DFT results

Calculations on Ca$_3$Mg$_2$Ag [No. 65] with r2SCAN meta-GGA yield an imaginary part of the interband dielectric function at 3 eV of 5.2 and an imaginary part of the interband dielectric function at 5 eV of 2.2. Calculations on Y2CuFeO6 [P21/c] with r2SCAN+U shifted to the HSE06 gap yield a refractive index n along [010] at λ = 589 nm of 3.41, a n(589 nm) at 6° from the a axis of 3.76 and a n(589 nm) nearly ⊥ ab of 4.54. Calculations on Mg$_3$Ag$_3$Au$_2$ [No. 47] with r2SCAN meta-GGA yield a modulus of rigidity (G) of 23.6 GPa, an E-modulus of 65.0 GPa, a Poisson's ratio σ of 0.38, a calculated density of 9.35 g/cm³, a hydrostatic bulk modulus of 89.2 GPa and a universal anisotropy factor A$_U$ of 12. Calculations on LaCu2Al9 [I41/amd] with r2SCAN meta-GGA yield a La-site V$_{zz}$ of -1.66 ×10²¹ V/m², an asymmetry parameter of the electric field gradient at La of 0.00, a magnitude of e²qQ/h at the La site of 8.29 MHz, a highest-frequency La NQR line of 1.78 MHz, a Cu-site V$_{zz}$ of -0.62 ×10²¹ V/m² and an asymmetry parameter of the electric field gradient at Cu of 0.31. With r2SCAN meta-GGA, we obtain for Sr$_3$CaRh [No. 46] a bare intraband plasma frequency ħω_p of 2.38 eV, a minimum principal-axis bare plasma energy ħω_p,min of 2.32 eV, an energy of the lowest plasmon mode of 5.62 eV, a quasi-static Q$_{LSPR}$ (−ε$_1$/ε$_2$) at 633 nm of 0.53, a solar absorptance at zero transmittance of 41 % and a daylight transmission at 10 nm thickness of 49 %. Calculations on p-type transport in Sn(PF$_6$)F [No. 1] with HSE06 with spin–orbit coupling (remark: The holes are so heavy that they may hop rather than move in bands, which the calculation assumes) yield a 600 K Seebeck coefficient when doped to 1e+18 carriers per cubic centimeter of 765 μV/K, a 600 K Seebeck coefficient when doped to 1e+19 carriers per cubic centimeter of 566 μV/K, a 600 K Seebeck coefficient when doped to 1e+20 carriers per cubic centimeter of 368 μV/K and a 600 K Seebeck coefficient when doped to 1e+21 carriers per cubic centimeter of 172 μV/K. With HSE06 hybrid DFT, we obtain for Cd6SeTe5 [Pmm2] a heat of formation of -0.62 eV atom⁻¹. With PET-OMat-S (machine-learned potential), we obtain for K2Mg2SbBi [P4mm] a lowest q = 0 optical phonon frequency ν$_{opt}$ (minus sign if imaginary) of 60.89 1/cm, a mean κ$_{lat}$ (T = 300 K) of 1.837 W m-1 K-1, an in-plane (⊥ c) lattice thermal conductivity at room temperature of 2.415 W m-1 K-1, a lattice contribution to the c-axis thermal conductivity at room temperature of 0.681 W m-1 K-1 and an average κ$_L$ at room temperature (isotopically pure) of 1.858 W m-1 K-1. Calculations on CaAcBiTe [No. 160] with r2SCAN shifted to the HSE06 gap with spin–orbit coupling yield an ordinary-ray index of refraction at a wavelength of 589 nm of 3.41 and a refractive index n$_c$ at 589 nm of 3.34. With HSE06 hybrid DFT, we obtain for a substitutional Li impurity at the Zn site (Li$_{\mathrm{Zn}}$) in HgZn$_2$S$_3$ [No. 43] (8a site at (0, 0, 0.5)) (remark: further charges may be stable) a trap level E$_t$ − E$_v$ (1+/1-) of 0.15 eV and a trap depth E$_c$ − E$_t$ (1+/1-) of 1.96 eV. With vdW-DF-C09, we obtain for Re substituting for Sn in La2Sn2O7 [Fd-3m] (1 in 8) a net μ$_{spin}$ per cell of 3 μ_B and a maximum local spin moment of 2.123 μ_B. Calculations on AgPdF$_6$ [No. 9] with r2SCAN meta-GGA yield an energy above the ground-state hull of 0.0 meV atom⁻¹, a cohesive energy per atom of 2.94 eV atom⁻¹ and a calculated density of 5.19 g/cm³.